Computed values

DFT (r2SCAN) gives BaAl2Ge in Pm, No. 6 a total magnetic moment per formula unit of 0.00 Bohr magnetons.